DFT results

When YNbNi in Pmmn is calculated with r2SCAN, the principal component of the electric field gradient at the nickel site is 4.87 ×10²¹ V/m², the η of the EFG at Ni is 0.03, the unsigned quadrupole coupling constant (QCC) of Ni is 19.1 MHz and the highest zero-field quadrupole resonance frequency of the Ni nuclei is 9.53 MHz.
We ran r2SCAN+U on Cr3BO6 in Pnma and found that its Cr 3d PDOS per atom integrated over occupied states is 4.1, its occupied Cr 3d band center relative to the valence band maximum is -2.56 eV, its B 2p PDOS per atom integrated over occupied states is 1.0, its occupied B 2p band center relative to the valence band maximum is -6.92 eV, its O 2p PDOS per atom integrated over occupied states is 5.0 and its occupied O 2p band center relative to the valence band maximum is -4.45 eV.
When monoclinic Pd<sub>8</sub>AsTe<sub>2</sub> in No. 12 is calculated with r2SCAN, the Te 5s PDOS per atom integrated over occupied states is 1.7, the band center ε_5s − E<sub>F</sub> of occupied Te states is -12.84 eV, the Te 5p PDOS per atom integrated over occupied states is 4.0 and the band center ε_5p − E<sub>F</sub> of occupied Te states is -5.17 eV.
We ran HSE06 + spin-orbit coupling on conduction-band electrons in wurtzite copper monoiodide in No. 186 and found that its Seebeck coefficient at 900 K and a carrier concentration of 1e+18 cm⁻³ is -430 μV K⁻¹, its Seebeck coefficient at 900 K and a carrier concentration of 1e+19 cm⁻³ is -238 μV K⁻¹ and its Seebeck coefficient at 900 K and a carrier concentration of 1e+20 cm⁻³ is -88 μV K⁻¹.
When tetragonal Bi<sub>2</sub>OSe<sub>2</sub> in No. 129 is calculated with AMSET without the carriers' screening of phonons (r2SCAN's bands fitted to HSE06's, with spin-orbit coupling), the relative contribution of polar optical phonons to electron scattering in the pure crystal at 600 K is 91 %, the n-type power factor anisotropy at 600 K (AMSET, best-axis peak over worst-axis value at the same doping) is 390.0, the peak n-type thermoelectric power factor S²σ at 600 K along the most favorable axis, from AMSET is 26.0 μW/(cm K²), the electrical conductivity σ calculated with AMSET for 10¹⁹ cm⁻³ electron doping at 600 K is 146 S/cm and the electron drift mobility μ computed using AMSET at a carrier density of 10¹⁹ cm⁻³ and 600 K is 89 cm² V⁻¹ s⁻¹.
We ran r2SCAN+rVV10 on monoclinic Ca<sub>2</sub>MgSn<sub>3</sub>Te<sub>6</sub> in No. 12 (remark: without LO-TO splitting) and found that its highest-frequency Γ mode without LO–TO splitting is 196 cm⁻¹.
When cubic Fe<sub>4</sub>Co<sub>8</sub>Ga<sub>3</sub>Si in No. 221 is calculated with PBEsol+DMFT, the largest long-lived d-shell local moment in the paramagnetic state is 2.633 μB and the largest instantaneous d-shell moment m<sub>inst</sub> is 2.822 μB.
We ran HSE06 on triclinic Ca<sub>3</sub>Fe<sub>2</sub>Mo<sub>2</sub>O<sub>12</sub> in No. 1 and found that its largest magnitude of the magnetisation integrated over one Fe-centred atomic sphere is 3.99 μB and its largest magnitude of the magnetisation integrated over one O-centred atomic sphere is 0.14 μB.
When cubic Sr<sub>2</sub>HfZrO<sub>6</sub> in No. 225 is calculated with r2SCAN (remark: has imaginary modes), the most negative vibrational frequency of the lattice is -174 cm⁻¹ and the maximum phonon wavenumber is 867 cm⁻¹.
We ran r2SCAN on the palmierite-type strontium orthovanadate (0001) surface (outermost layer Sr, subsurface 3 O, from the bulk band edges) and found that its surface EA is 0.59 eV.
When monoclinic K<sub>2</sub>RuOs<sub>3</sub>O<sub>12</sub> in No. 5 is calculated with r2SCAN, the average K Bader charge is 0.92 e, the average Ru Bader charge is 2.07 e, the average Os Bader charge is 2.59 e and the average O Bader charge is -0.97 e.
We ran r2SCAN+rVV10 on triclinic C<sub>8</sub>H<sub>8</sub>N<sub>2</sub>O in No. 2 and found that its N 2p PDOS per atom integrated over occupied states is 3.6 and its occupied N 2p band center relative to the valence band maximum is -4.65 eV.
When tau-MnAl in P4/mmm (-2.4% biaxial strain in the (110) plane, other dimensions held) is calculated with SCAN, the magnetic moment is 1.27 μB per atom.
When orthorhombic TlEuPS<sub>4</sub> in No. 62 is calculated with r2SCAN+rVV10, the average Tl Bader charge is 0.66 e, the average Eu Bader charge is 1.55 e, the average P Bader charge is 1.54 e and the average S Bader charge is -0.94 e.
We ran r2SCAN on cubic MgNi<sub>6</sub>ZnN<sub>2</sub> in No. 225 and found that its shear modulus of elasticity is 72.3 GPa, its elastic modulus (E) is 194 GPa, its Poisson's ratio σ is 0.34, its D<sub>calc</sub> is 7.40 g/cm³, its bulk modulus B is 202 GPa and its universal elastic anisotropy index is 0.54.
When rhombohedral Na<sub>3</sub>Rh<sub>3</sub>PuS<sub>8</sub> in No. 166 is calculated with HSE06, the calculated direct band gap is 1.72 eV.
When monoclinic Mg<sub>2</sub>TaN<sub>3</sub> in No. 12 is calculated with r2SCAN shifted to the HSE06 gap, the n(0) is 2.65, the optical dielectric constant is 7.01, the n at 589 nm is 2.83, the optical anisotropy Δn in the long-wavelength limit is 0.180, the 589 nm birefringence is 0.218 and the absorption threshold for vertical transitions at α = 1 μm⁻¹ is 3.23 eV.
We ran r2SCAN+rVV10 on Ca2SnSb4 in P-4m2 and found that its perceptual lightness L* is 68, its CIELAB red-green coordinate a* is 6, its b* is -8 and its C* (CIELAB color) is 11.
We ran r2SCAN with HSE06's shift on glassy SnGaZnO<sub>x</sub> (Sn:Ga:Zn = 38:33:29) (remark: a learned potential made the glass) and found that its refractive index n at λ = 633 nm is 2.009.
We ran r2SCAN on orthorhombic Nb<sub>3</sub>Mo<sub>2</sub>Ru in No. 65 and found that its mean atomic volume is 16.4 Å³/atom.
We ran r2SCAN on monoclinic Mo<sub>2</sub>Ga<sub>3</sub>Al<sub>4</sub> in No. 12 and found that its reflectivity (450 nm) is 52 %, its reflectivity (550 nm) is 49 %, its reflectivity (633 nm) is 47 % and its reflectivity (650 nm) is 47 %.
When orthorhombic Ca<sub>3</sub>PdN in No. 51 is calculated with r2SCAN, the resistivity × MFP, worst axis is 77.5 ×10⁻¹⁶ Ω m² and the spin polarization of the current is -11 %.
We ran r2SCAN on orthorhombic CoPdGe<sub>2</sub> in No. 26 and found that its magnetic moment is 0.00 μB per atom.
When MoCo in Pmma is calculated with r2SCAN, the a-axis lattice constant is 4.231 Å, the lattice constant b is 2.616 Å, the lattice constant c is 4.568 Å, the D<sub>calc</sub> is 10.17 g/cm³ and the avg. NN distance r<sub>NN</sub> is 2.571 Å.
As measured, SbAs (hexagonal, R-3m) has a density of 6 g/cm³ (298 K). We ran rev-vdW-DF2 on SbAs in R3m and found that its D<sub>calc</sub> is 6.20 g/cm³, its E<sub>hull</sub> (compound itself excluded from the hull) is -5 meV/atom and its N(E<sub>F</sub>) is 0.10 per eV per atom.
We ran r2SCAN on tetragonal Y<sub>2</sub>CoNi<sub>3</sub>P<sub>4</sub> in No. 115 and found that its P 3p PDOS per atom integrated over occupied states is 3.7 and its band center ε_3p − E<sub>F</sub> of occupied P states is -4.95 eV.
When half-Heusler TiPtGe (+3% biaxial (110) strain at constant perpendicular cell length) is calculated with N12-SX, the calculated smallest valence-to-conduction band gap at the same k-point is 2.362 eV.
We ran r2SCAN+rVV10 on tetragonal NaLa<sub>5</sub>Se<sub>8</sub> in No. 82 and found that its m<sub>e</sub>* is 0.77 m_e.
We ran r2SCAN on monoclinic Sc<sub>5</sub>GeS<sub>5</sub> in No. 12 and found that its resistivity × MFP, worst axis is 38.2 ×10⁻¹⁶ Ω m².
When a C-for-As substitution in tetragonal Cd<sub>2</sub>SnSiAs<sub>4</sub> in No. 82 is calculated with DD-RSH-CAM, the acceptor ionization energy (0/-1) is 0.02 eV and the trap depth E<sub>c</sub> − E<sub>t</sub> (0/-1) is 0.97 eV.
When monoclinic Ag<sub>3</sub>Sc(PO<sub>4</sub>)<sub>2</sub> in No. 12 is calculated with r2SCAN, the O 2p PDOS per atom integrated over occupied states is 5.0 and the occupied O 2p band center relative to the valence band maximum is -3.70 eV.
When triclinic La<sub>2</sub>GeO<sub>4</sub>(CO<sub>3</sub>) in No. 2 is calculated with r2SCAN, the average La Bader charge is 2.27 e, the average Ge Bader charge is 2.42 e, the average C Bader charge is 2.38 e and the average O Bader charge is -1.33 e.